r²SCAN+rVV10 with HSE06 band edges predicts that a Se vacancy in orthorhombic Ag2CdSnSe2S2 (space group No. 42) (at the chemical potential limit most favorable to the defect) (remark: further charges may be stable) has a formation energy with Fermi level in mid gap of 1.60 eV.

r²SCAN with HSE06 band edges gives a Dy substitutional on In in CuPt-ordered InGaP2 (at the chemical potential limit most favorable to the defect) a formation energy with Fermi level in mid gap of 2.03 eV.

r²SCAN with HSE06 band edges predicts that interstitial Li in ferroelectric LiTaO3 (space group R3c) (in the growth that favours it most) (remark: further charges may be stable) has a formation energy with Fermi level in mid gap of -0.90 eV.

r²SCAN with HSE06 band edges gives a Na vacancy in rhombohedral Na3Ag3W2O6F6 (space group No. 148) (Wyckoff position 3a at (0, 0, 0), chemical potentials set by the host's decomposition phases) (remark: further charges may be stable) a formation energy with Fermi level in mid gap of -0.10 eV.